First-principles data

Compound  Symmetry  Theory  Vibrational entropy at 50 K [J/(mol K)]  Vibrational entropy at 100 K [J/(mol K)]  Vibrational entropy at 200 K [J/(mol K)]  Vibrational entropy at 298 K [J/(mol K)]  Vibrational entropy at 600 K [J/(mol K)]  Vibrational entropy at 1000 K [J/(mol K)]
Ba4Bi2O  I4mm  r2SCAN+rVV10  77.0  165.9  274.4  341.6  461.3  550.2
MgZn3O4  Cm  DFT (r2SCAN)  11.2  41.6  105.6  161.6  283.2  380.8
Sr2Mn(OH)6  P2_1/c  r2SCAN+U  20  72  178  264  453  609
Zn2GaCr3Se8  R-3m  DFT (r2SCAN)  42  148  333  459  696  872